At the r2SCAN+rVV10 level, TlGdS2 [R-3m] shows an energy above the convex hull of 0.0 meV per atom, a cohesion energy of 4.89 eV/atom, a crystallographic density D_x of 6.72 g/cc and a formation energy per atom including spin-orbit coupling of -1.654 eV/atom.
According to r2SCAN+rVV10, a Pb4Se3S(110) slab [P4/mmm] has a VBM depth below vacuum of 4.6 eV.
According to HSE06 with spin–orbit coupling, p-type conduction in MgZnS2 [Pmc21] has a peak thermoelectric power factor per relaxation time at 300 K of 14 ×10¹⁰ W/(m K² s), a peak thermoelectric power factor per relaxation time at 600 K of 37 ×10¹⁰ W/(m K² s) and a peak thermoelectric power factor per relaxation time at 900 K of 57 ×10¹⁰ W/(m K² s).
According to HISS, LiIn3 [I4/mmm] has a minimum optical phonon frequency ω_min at the Γ point (imaginary modes negative) of 62.78 1/cm.
At the r2SCAN level, Rh3SnGe2 [P-62m] (NSP calculation) shows a crystallographic density D_x of 9.25 g/cc, a cohesion energy of 5.04 eV/atom and a N(E_F) of 0.335 per eV per atom.
According to r2SCAN, MnNi2Pt [P4/mmm] has an enthalpy of formation of -0.4 eV/atom.
At the PBEsol level, Li2ZnGeTe4 [I-42m] shows a minimum optical phonon frequency ω_min at the Γ point (imaginary modes negative) of 44.97 1/cm.
At the SOGGA level, La2Au4ZnGaIn2 [C222] shows an average volume per atom of 22 Å3/atom.
According to r2SCAN, ScPdZnGa [F-43m] has a number of 3d electrons per scandium atom in filled states of 2.1, a Sc 3d-band center vs. E_F (occupied states) of -2.19 eV, a number of 4d electrons per palladium atom in filled states of 9.3, a Pd 4d-band center vs. E_F (occupied states) of -3.48 eV, a number of 3d electrons per zinc atom in filled states of 9.9 and a Zn 3d-band center vs. E_F (occupied states) of -7.79 eV.
According to r2SCAN+rVV10, C19H13N [C2/c] has an average volume per atom of 9 Å3/atom.
According to r2SCAN+rVV10, La4GeP2 [Cmcm] (remark: the magnetic order is undecided) has a net spin moment of 0.1 μB per atom.
At the HSE06 level, DyErGeCl2 [P3m1] (remark: 4f levels left out) shows a calculated energy band gap of 0.4 eV.
According to r2SCAN, DyPd15Sn4 [P4/mmm] has a crystallographic density D_x of 11.41 g/cc, a ΔE vs. competing phases of 2 meV per atom and a N(E_F) of 0.14 per eV per atom.
According to HSE06, Cs2SrF4 [I4/mmm] (1 GPa) has a calculated lowest direct band-gap energy E_dir of 7.765 eV.
According to r2SCAN and r2SCAN+rVV10, SrAl2Te4 [P4/nbm] has a static ε_r of 10.
According to r2SCAN, BaRhSi2 [Cmcm] has a silicon electric field gradient (V_zz) of 2.37 ×10²¹ V/m² and an electric field gradient asymmetry η at the silicon nucleus of 0.49.
At the PBEsol+DMFT at 600 K with a fixed double counting level, VPd5 [Cmmm] (double counting: fixed, bands: pbesol, kelvin: 600) shows a magnetic-ion contribution to the states at the poorer edge of the DMFT gap (0 if there is no gap or a wide band sets it) of 0.00 %.
According to r2SCAN+rVV10, Pu2NSCl2 [Pmc21] has an average volume per atom of 23 Å3/atom.
At the r2SCAN level, LaNiIn [P-62m] shows an average second-order on-site IFC of La atoms of 80 N/m, an average second-order on-site IFC of Ni atoms of 43 N/m and an average second-order on-site IFC of In atoms of 86 N/m.
At the r2SCAN level, CrMnGaC [R3m] shows a number of 4p electrons per gallium atom in filled states of 2.3, a Ga 4p-band center vs. E_F (occupied states) of -3.91 eV, a number of 2p electrons per carbon atom in filled states of 3.3 and a C 2p-band center vs. E_F (occupied states) of -5.18 eV.
At the PBEsol level, Pb3SnS4 [C2/c] (-1% uniaxial deformation along [001]) shows an average volume per atom of 25 Å3/atom.
According to r2SCAN, the (110) surface of Ca2SnGe2 [P4/mbm] (ending in half a plane of Sn over Ca) has a mean tensile surface stress (τ_11 + τ_22)/2 of 0.4 N/m.
According to DD-RSH-CAM, NaLiBe3O4 [I4/m] has a calculated E_g^dir − E_g (DD-RSH-CAM) of 0.21 eV.
At the r2SCAN level, Ti3WGa2 [P4/mmm] shows an enthalpy of formation of -0.4 eV/atom.